{"formula": "monoclinic CuHg(SeO₃)₂", "sg": "No. 14", "xc": "B3LYP", "remark": "it relaxed far from the starting structure", "unit cell volume (40 atoms) [Å³]": 716.0, "volume per atom [Å³]": 17.90}
{"formula": "fluorite-type lanthanum dihydride", "xc": "r2SCAN-L", "unit cell volume (12 atoms) [Å³]": 179.1, "volume per atom [Å³]": 14.93}
{"formula": "rhombohedral Co₃NiSi₄", "sg": "No. 146", "xc": "PBE", "unit cell volume (hexagonal axes, Z = 3) [Å³]": 263.7}
{"formula": "CdMg3Se4", "sg": "Amm2", "xc": "PET-OMAD-S+D3(BJ) (machine-learned potential)", "unit cell volume [Å³]": 429.0, "number of formula units Z": 2, "volume per atom [Å³]": 26.81}
{"formula": "Cu5Au2Al", "sg": "I4/mmm", "xc": "PBEsol", "unit cell volume [Å³]": 210.1, "number of atoms in the cell": 16}
{"formula": "tetragonal MnNi₂Al₃", "sg": "No. 123", "xc": "SOGGA", "unit cell volume [Å³]": 71.79, "number of formula units Z": 1}
{"formula": "monoclinic Sr₂Mg(BO₃)₂", "sg": "No. 12", "xc": "r2SCAN+rVV10", "unit cell volume [Å³]": 245.7, "number of formula units Z": 2}
{"formula": "tetragonal La₂Rh₄FeAs₃", "sg": "No. 115", "xc": "HSE03", "unit cell volume [Å³]": 180.9, "number of atoms in the cell": 10}
{"formula": "rhombohedral barium titanate", "xc": "CHGNet 0.3.0 (machine-learned potential)", "unit cell volume (hexagonal axes) [Å³]": 203.4, "number of atoms in the cell": 15, "volume per atom [Å³]": 13.56}
{"formula": "orthorhombic MoMnIrSi", "sg": "No. 44", "xc": "MACE-MPA-0 (machine-learned potential)", "unit cell volume (Z = 2) [Å³]": 107.5, "volume per atom [Å³]": 13.44}
{"formula": "tetragonal EuMnRhGe₂", "sg": "No. 119", "xc": "r2SCAN", "unit cell volume [Å³]": 184.5, "number of formula units Z": 2, "volume per atom [Å³]": 18.45}
{"formula": "monoclinic KAgZnSiO₄", "sg": "No. 7", "xc": "HSE06", "unit cell volume (Z = 2) [Å³]": 225.6}
{"formula": "hexagonal diamond silicon", "xc": "LDA", "unit cell volume (4 atoms) [Å³]": 79.22, "volume per atom [Å³]": 19.80}
{"formula": "orthorhombic AgZn₂Al", "sg": "No. 59", "xc": "PBEsol", "unit cell volume [Å³]": 121.2, "number of formula units Z": 2}
{"formula": "hexagonal Mn₃SiBi₂", "sg": "No. 187", "xc": "r2SCAN+rVV10", "unit cell volume [Å³]": 128.4, "number of formula units Z": 1, "volume per atom [Å³]": 21.40}
{"formula": "MgPt4PdSb", "sg": "P4/mmm", "xc": "HSE06", "unit cell volume [Å³]": 117.5, "number of formula units Z": 1}
{"formula": "cubic NaIn₄PbSb₃", "sg": "No. 215", "xc": "r2SCAN+rVV10", "unit cell volume [Å³]": 299.0, "number of formula units Z": 1, "volume per atom [Å³]": 33.22}
{"formula": "WRh2Pd", "sg": "Pmmn", "xc": "r2SCAN", "unit cell volume (8 atoms) [Å³]": 114.5}
{"formula": "rhombohedral aluminum arsenite (AlAsO₃)", "sg": "No. 148", "xc": "HSE06", "unit cell volume (hexagonal axes) [Å³]": 435.0, "number of formula units Z": 6}
{"formula": "trigonal BaSr₂", "sg": "No. 164", "xc": "r2SCAN", "unit cell volume [Å³]": 179.0, "number of atoms in the cell": 3}
{"formula": "hexagonal Cu₁₀AlIn", "sg": "No. 189", "xc": "vdW-DF-cx", "unit cell volume [Å³]": 146.8, "number of formula units Z": 1}
{"formula": "tetragonal SrScPd₂Al", "sg": "No. 119", "xc": "LAK", "unit cell volume (10 atoms) [Å³]": 228.1}
{"formula": "rhombohedral ordered Cd₀.₄Zn₀.₆S₀.₂Te₀.₈", "sg": "No. 160", "xc": "r2SCAN", "unit cell volume (hexagonal axes) [Å³]": 877.3, "number of atoms in the cell": 30}
{"formula": "tetragonal La₅Ga₂Si", "sg": "No. 140", "xc": "r2SCAN", "unit cell volume (32 atoms) [Å³]": 936.3, "volume per atom [Å³]": 29.26}